Task: estimate the DFT-r2SCAN result for Zr3Be3Si2B (P-62m, #189).
Answer: magnetic moment 0.00 μB per formula unit

Q: What does DFT-r2SCAN give for CuIr3O8 (Immm, #71) (remark: the magnetic order is undecided)?
A: The net magnetic moment is 2.31 μB per formula unit.

Q: What does DFT-r2SCAN give for Ac2NiFeO6 (Fm-3m, #225)?
A: The net moment is 0.00 μB/formula unit.

Task: estimate the DFT-r2SCAN result for Fe3NiSb4 (P63/mmc, #194).
Answer: total magnetic moment 1.99 μB/formula unit

Task: estimate the DFT-r2SCAN result for RbLu2F7 (Cccm).
Answer: net moment per formula unit 0.00 μB

Q: What does r²SCAN+rVV10 give for MnTa2Te6 (C2/m, #12)?
A: The total spin moment is 0.00 μB per formula unit.

Task: estimate the DFT-PBEsol result for TiTaO4 (C2/m, #12).
Answer: magnetic moment 0.44 μB per formula unit

Task: estimate the DFT-PBEsol result for Ce3GaO (Pm-3m, #221) (remark: another spin order may be lower).
Answer: total spin moment per formula unit 1.32 μB

Q: What does r²SCAN+rVV10 give for Li2CrSe2 (I-42d, #122)?
A: The magnetic moment is 4.0 μB/formula unit.

Task: estimate the DFT-r2SCAN result for zinc-blende gallium nitride (F-43m, #216).
Answer: net magnetic moment per formula unit 0.00 μB

Task: estimate the r²SCAN+U+rVV10 result for Tutton salt Rb2Zn(SO4)2·6H2O.
Answer: total spin moment 0.00 μB/formula unit

Task: estimate the DFT-r2SCAN result for Ca3RuInP4 (Pmn21, #31).
Answer: magnetic moment 0.00 μB per formula unit